Computed values

Q: What does DFT-HSE06 give for Cu1 Li1 O9 P3 [P2$_{1}$2$_{1}$2$_{1}$]?
A: The calculated band gap is 4.5 eV.

Task: estimate the MACE-MPA-0 (machine-learned potential) result for Au5Pb [R32] (remark: without LO-TO splitting).
Answer: highest zone-center phonon 117 cm⁻¹

Task: estimate the DFT-r2SCAN result for Mo1 Ti2 Zn1 [P4/mmm].
Answer: absorption of a small sphere in water (400 to 700 nm) 9.8 μm²/μm³ and absorption of a small sphere in water (700 to 1350 nm) 4.5 μm²/μm³

Task: estimate the DFT-r2SCAN result for Ca1 Li2 O7 Ta2 [Cmcm].
Answer: cohesive energy with spin-orbit coupling 6.38 eV/atom

Task: estimate the r2SCAN+rVV10 result for As1 Te1 Y1 [Pnma] (temp. 300 K).
Answer: frequency below which heat is carried (50%) 60 cm-1 and frequency below which heat is carried (90%) 128 cm-1

Task: estimate the r2SCAN+U result for Ag1 O8 P2 W1 [C2/m].
Answer: elastic constant (C11) 103 GPa, elastic constant (C12) 53.2 GPa, elastic constant (C13) 28.1 GPa, elastic constant (C22) 196 GPa, elastic constant (C23) 29.3 GPa and elastic constant (C33) 46.5 GPa

Q: What does HSE06+D3 give for Br3 H2 I1 Sc2 [P3m1]?
A: The electron effective mass is 1.53 electron masses.

Task: estimate the DFT-r2SCAN result for Ba1 Ge2 La1 Zn2 [P$\bar{3}$m1].
Answer: wavelength (dip in reflectance) 480 nm and reflectance (dip in reflectance) 38 %

Q: What does r2SCAN+U give for Br1 F2 Pu1 [Cmcm]?
A: The field gradient Vzz (Br) is 14.0 ×10²¹ V/m², the field gradient's asymmetry (Br) is 0.93, the quadrupole coupling size (Br) is 105 MHz, the highest NQR line (Br) is 59.4 MHz, the field gradient Vzz (F) is -4.10 ×10²¹ V/m² and the field gradient's asymmetry (F) is 0.29.

Task: estimate the DFT-r2SCAN result for Cu8 La1 Ni4 [I4/mmm].
Answer: mean Bader basin volume (La) 19.1 Å³, mean Bader basin volume (Ni) 12.1 Å³ and mean Bader basin volume (Cu) 12.5 Å³

Task: estimate the DFT-r2SCAN result for Ag1 Mn2 Zn9 [P4/mmm].
Answer: volume 14 Å³ per atom

Task: estimate the DFT-r2SCAN result for Ga3 Pt12 Rh1 [P4/mmm].
Answer: volume 15 Å³ per atom